compound & symmetry & system & method & remark & result \\
\hline
HfZrO4 & Pc & Ga on Hf's site next to Sr on Hf's site, an ordered alloy & HSE06 & the host may rearrange around Ga_Hf–Sr_Hf(0) & net magnetic moment of the defect with charge 0 1 μ_B \\
KLa$_2$CuSe$_4$(131) slab & Cmcm & - & r2SCAN+rVV10 & - & surface energy σ 0.61 J/m2 \\